At the G0W0+BSE level, monoclinic Ba2BiTaO6 (-0.75% uniaxial strain along [001]) shows a reflectance at 589 nm of 16.77 % and a refractive index at 589 nm of 2.387.
According to AM05, W8SiC3 (space group R-3m, No. 166) has a reflectance at 589 nm of 53.11 %, a refractive index at 589 nm of 3.122, an extinction coefficient at 589 nm of 3.105, a refractive index at 193 nm of 1.835 and an extinction coefficient at 193 nm of 2.591.
According to evGW0@r2SCAN, Cs3H2F (space group I4/mmm) has a reflectance at 589 nm of 5.080 %, a refractive index at 589 nm of 1.582, an extinction coefficient at 589 nm of 0.000, a refractive index at 193 nm of 1.837 and an extinction coefficient at 193 nm of 0.261.